{"formula": "CdZnOS", "sg": "No. 29", "xc": "an estimate of the branch point (r²SCAN)", "charge neutrality level (CNL) measured from the top of the valence band [eV]": 1.71}